Computed values

With r2SCAN shifted to the HSE06 gap, we obtain for PrNd$_{4}$N$_{5}$ (No. 79) (remark: 4f levels left out) a theoretical E$_{onset}$ − E$_{g}$ of 0.07 eV, an optical absorption edge at 10 μm⁻¹ (direct transitions only) of 1.22 eV, a linear absorption coefficient (direct transitions, 589 nm) of 26 per μm and an ideal PCE at 0.5 μm absorber thickness (direct transitions only) of 20.2 %.

Calculations on Ag$_{2}$HgI$_{3}$Br (No. 8) with r2SCAN+rVV10 shifted to the HSE06 gap yield a theoretical E$_{onset}$ − E$_{g}$ of 0.04 eV, an optical absorption edge at 10 μm⁻¹ (direct transitions only) of 2.96 eV, a linear absorption coefficient (direct transitions, 589 nm) of 0.61 per μm and an ideal PCE at 0.5 μm absorber thickness (direct transitions only) of 19.6 %.

With r2SCAN+rVV10 shifted to the HSE06 gap, we obtain for TlUTe$_{2}$Br (No. 11) a theoretical E$_{onset}$ − E$_{g}$ of 0.34 eV, an optical absorption edge at 10 μm⁻¹ (direct transitions only) of 1.97 eV, a linear absorption coefficient (direct transitions, 589 nm) of 13 per μm and an ideal PCE at 0.5 μm absorber thickness (direct transitions only) of 23.7 %.

With r2SCAN+rVV10 shifted to the HSE06 gap, we obtain for Sm6US12 (R-3) (remark: 4f levels left out) a theoretical E$_{onset}$ − E$_{g}$ of 0.35 eV, an optical absorption edge at 10 μm⁻¹ (direct transitions only) of 2.79 eV, a linear absorption coefficient (direct transitions, 589 nm) of 0.60 per μm and an ideal PCE at 0.5 μm absorber thickness (direct transitions only) of 14.9 %.

Calculations on Se (No. 20) with r2SCAN+rVV10 shifted to the HSE06 gap yield a theoretical E$_{onset}$ − E$_{g}$ of 0.18 eV, an optical absorption edge at 10 μm⁻¹ (direct transitions only) of 2.34 eV, a linear absorption coefficient (direct transitions, 589 nm) of 0.00 per μm and an ideal PCE at 0.5 μm absorber thickness (direct transitions only) of 15.4 %.

Calculations on C$_{8}$H$_{14}$Cl$_{2}$N$_{10}$ (No. 2) with r2SCAN+rVV10 shifted to the HSE06 gap yield a theoretical E$_{onset}$ − E$_{g}$ of 0.16 eV, an optical absorption edge at 10 μm⁻¹ (direct transitions only) of 3.05 eV and a linear absorption coefficient (direct transitions, 589 nm) of 0.00 per μm.